Calculated properties

With r2SCAN meta-GGA, we obtain for monoclinic Ca₈CdTl₂ [C2/m] a bulk resistivity times mean free path along the axis where the product is largest of 114 ×10⁻¹⁶ Ω m² and a spin polarisation of the current of 30 %.
Calculations on tetragonal RbCeTe₄ [P4/nbm] with r2SCAN+rVV10 yield a Te–Te nearest-neighbor distance of 2.79 Å, a NN Ce–Te separation of 3.29 Å and a NN Rb–Te separation of 3.75 Å.
With r2SCAN with HSE06 band edges, we obtain for the AlGaSb₂(001)–CaSi interface (remark: this method failed a lab check: a barrier's change between two contacts on one III–V crystal; this method failed a lab check: a barrier's change between two nitrides or other such compounds on Si or Ge) an n-type SBH of 0.25 eV and a p-type SBH of 0.60 eV.
With r2SCAN meta-GGA, we obtain for monoclinic FeCo₂ [C2/m] a bulk resistivity times mean free path along the axis where the product is largest of 8.59 ×10⁻¹⁶ Ω m² and a spin polarisation of the current of 63 %.
With optB88-vdW, we obtain for trigonal Sc₆PtTe₂ [P31m] a DOS within ~0.4 eV of E_F of 1.120 states/eV per atom.
Calculations on a F_S center in monoclinic RbAg₃S₂ [C2/m] (4i site, fractional coordinates 0.2, 0, 0.7, growth regime where this defect forms most readily) with r2SCAN with HSE06 band edges yield an E_form (E_F at midgap) of 1.52 eV.
Calculations on Mg2Cd4S3Se3 [P2/m] with GGA-PBEsol yield a lowest zone-centre optic mode frequency (negative when imaginary) of 43.92 cm^-1.
Calculations on Er on Zn's site in ZnAl2O4 spinel [Fd-3m] (in the growth that favours it most) with r2SCAN with HSE06 band edges yield a formation energy (charge +1, Fermi level at VBM) of -1.98 eV and a formation energy (charge 0, Fermi level at VBM) of 3.94 eV.
With r2SCAN meta-GGA, we obtain for a dilute Al solute in orthorhombic BiTi₈O₇ [Cmmm] (remark: it replaces Bi; with a chemical potential of -0.05 eV for the replaced atom) a dissolution energy from the elemental solute of -1.03 eV.
With PBEsol+D3(BJ), we obtain for trigonal AlBP₂ [P3m1] (uniaxial strain ∥ [112̄0]: +2%) an average volume per atom of 15.6 Å3/atom.
With r2SCAN meta-GGA, we obtain for orthorhombic BaCuMg₂S₄ [Cmcm] a ⟨q_Bader⟩(Ba) of 1.46 e, a ⟨q_Bader⟩(Cu) of 0.57 e, a ⟨q_Bader⟩(Mg) of 1.71 e and a ⟨q_Bader⟩(S) of -1.36 e.
With r2SCAN+U, we obtain for monoclinic CsRb₂MoF₆ [P2₁/c] a ΔE_hull of 25 meV per atom and a mass density of 4.10 g/cm3.
Calculations on Fd-3m TiW(110) [bcc (110)] on P41212 MgAs4(100) with r2SCAN+rVV10 with HSE06 band edges (remark: this method failed a lab check: a barrier's change between two metals on one substrate) yield an n-type SBH of 1.00 eV and a p-type SBH of 0.40 eV.
Calculations on orthorhombic SrDy₂S₄ [Pnma] with r2SCAN meta-GGA yield a specific heat at constant volume at 298 K of 0.301 J g⁻¹ K⁻¹.
With r2SCAN meta-GGA, we obtain for cubic Co₃Sn₇ [Im3̄m] a mass density of 8.69 g/cm3, an energy above the lowest-energy combination of other phases of 123 meV per atom, an E_coh of 3.58 eV atom⁻¹ and an electronic density of states at the Fermi level N(E_F) of 0.32 per eV per atom.
Calculations on La2YRhPd2Sn3 [Amm2] with r2SCAN meta-GGA yield a R(450 nm) of 48 %, a R(550 nm) of 47 %, a R(633 nm) of 50 % and a R(650 nm) of 51 %.